First-principles data

Crystal  Symmetry  System  Method  Remark  Maximum zone-center phonon frequency (no LO-TO splitting) [cm^-1]  expt.
PdSi2  I4/mcm  with the lattice vectors of CoSi2  HSE06  without LO-TO splitting  560  -
TiAg5  P4/mmm  -  PBEsol  without LO-TO splitting  220  -
W8Hg  I4/mmm  under uniaxial strain of +2.4% in the [001] direction  CHGNet 0.3.0 (machine-learned potential)  without LO-TO splitting  173  -
GdCuOSe  P4/nmm  +2.25% strain along the [100] axis, no transverse cell relaxation  HSE06  without LO-TO splitting  492  -
platinum(IV) oxide  R-3m  -  LDA+U  without LO-TO splitting  584  PtO2 (α, P-3m1): highest zone-centre phonon = 560 cm⁻¹ (Eg, highest of Raman-active modes only, Raman scattering)
Ba2PdO4  Cmmm  -  WC  without LO-TO splitting  477  -
dipotassium oxalate  Pbam  -  r2SCAN  without LO-TO splitting  1664  -
Y6MoO12  R-3  under uniaxial strain of -3% in the [11-20] direction  r2SCAN  without LO-TO splitting  767  -
CsRbH2Te2  Pm  on the lattice of CsRbH2Se2  PBEsol  without LO-TO splitting  1982  -
Ag4SiGeSe6  Cm  with the lattice vectors of Ag4SiGeS6  PBEsol  without LO-TO splitting  485  -
Ca4N2ClI  P-6m2  under uniaxial strain of -2% in the [11-20] direction  HSE06  without LO-TO splitting  506  -
Fe5Ga  Cmmm  +0.8% isotropic strain within the (001) plane  r2SCAN  without LO-TO splitting  299  -
Cu2CoSnS4  I-42m  -  PBEsol, harmonic, on the crystal relaxed again in that  without LO-TO splitting  336  -
Na2YBiO4  P2/m  under 7.5 GPa  r²SCAN+D3(BJ)-ATM  without LO-TO splitting  513  -
Sr2RuGa  R3m  under 1.5 GPa  HSEsol  without LO-TO splitting  263  -
Mg3Y3CuSi2  P-62m  -  PBEsol  without LO-TO splitting  304  -
Rb2PoSe4  C2/m  -  r²SCAN+rVV10  without LO-TO splitting  254  -
Mg2CdCl6  C2/m  -  PET-OMat-S+D3(BJ) (machine-learned potential)  without LO-TO splitting  330  -
Cs2AgAuS2  P-6m2  -  PET-MAD-S 1.6 (machine-learned potential)  without LO-TO splitting  206  -
La2HfZrN2O4  C2  -  r²SCAN+D3(BJ)  without LO-TO splitting  835  -
MgHfF6  R-3  -  HSE06  without LO-TO splitting  663  -
Sr3ZnGe3Si2  P-62m  -  PBEsol  without LO-TO splitting  246  -
MgHf2Ti  P4/mmm  -  PET-MAD-S 1.6 (machine-learned potential)  without LO-TO splitting  224  -
LaRh2Si2N  I4/mmm  -  PET-OMat-S (machine-learned potential)  without LO-TO splitting  935  -
BaCaFe  P21/m  -  PBEsol  without LO-TO splitting  185  -
Zn2SSe  P-4m2  under 4.5 GPa  PBEsol  without LO-TO splitting  337  -
Nb5TaIr2  P-4m2  -  PBEsol  without LO-TO splitting  297  -
Ca2TiNbO6  P21/m  -  r²SCAN+U  without LO-TO splitting  796  -
MoNi2Al  P4/mmm  -  PET-OMAD-S (machine-learned potential)  without LO-TO splitting  337  -
CaRhSi  P4/nmm  -  BLYP  without LO-TO splitting  314  -
HfMnAu6  C2/m  -  PBEsol  without LO-TO splitting  166  -
Mg2Al2S3Te2  P-3m1  -  vdW-DF-cx  without LO-TO splitting  553  -